DFT results

AuSe3Te4Y8 [R-3m] by r2SCAN+rVV10 => C_abs/V of a small sphere in water (400–700 nm) 23 μm²/μm³, C_abs/V of a small sphere in water (700–1350 nm) 12 μm²/μm³
LuIrGe [Pnma] by r2SCAN => C_abs/V of a small sphere in water (400–700 nm) 12 μm²/μm³, C_abs/V of a small sphere in water (700–1350 nm) 5.0 μm²/μm³
Cu4Ge3SiSr2 [P-4m2] by r2SCAN => C_abs/V of a small sphere in water (400–700 nm) 28 μm²/μm³, C_abs/V of a small sphere in water (700–1350 nm) 5.3 μm²/μm³
Ba2Pd3AuIn4 [P-4m2] by r2SCAN => C_abs/V of a small sphere in water (400–700 nm) 33 μm²/μm³, C_abs/V of a small sphere in water (700–1350 nm) 4.8 μm²/μm³
GeNb5Ru6 [Immm] by r2SCAN => C_abs/V of a small sphere in water (400–700 nm) 7.2 μm²/μm³, C_abs/V of a small sphere in water (700–1350 nm) 2.9 μm²/μm³
Cu3Sc4Zn [Pmmm] by r2SCAN => C_abs/V of a small sphere in water (400–700 nm) 23 μm²/μm³, C_abs/V of a small sphere in water (700–1350 nm) 10 μm²/μm³
CaCuZn [Pnma] by r2SCAN => C_abs/V of a small sphere in water (400–700 nm) 25 μm²/μm³, C_abs/V of a small sphere in water (700–1350 nm) 4.8 μm²/μm³
ZrPdAs [Pmmn] by r2SCAN => C_abs/V of a small sphere in water (400–700 nm) 12 μm²/μm³, C_abs/V of a small sphere in water (700–1350 nm) 5.1 μm²/μm³